Compound, Space group, Case, Theory, Result
magnesium cadmium zinc sulfide (Mg2CdZn2S5), "I-4m2, #119", -, r²SCAN+rVV10, volume 21.6 Å³/atom
4H-silicon carbide, "P63mc, #186", C antisite on the Si site adjacent to a Sc dopant on a Si site, HSE, binding energy (positive if they attract) (C_Si(0) + Sc_Si(0) + h⁺ → C_Si–Sc_Si(+1)) 0.95 eV; binding energy (positive if they attract) (C_Si(0) + Sc_Si(0) → C_Si–Sc_Si(0)) 0.73 eV; binding energy (positive if they attract) (C_Si(0) + Sc_Si(-1) → C_Si–Sc_Si(-1)) 0.08 eV